DFT results

With r2SCAN+rVV10, we obtain for Cu2MnSnTe3S [Cm] a vibrational entropy at 50 K of 54.4 J/(mol K), a vibrational entropy at 100 K of 132.0 J/(mol K), a vibrational entropy at 200 K of 245.6 J/(mol K), a vibrational entropy at 298 K of 320.0 J/(mol K), a vibrational entropy at 600 K of 456.0 J/(mol K) and a vibrational entropy at 1000 K of 556.8 J/(mol K).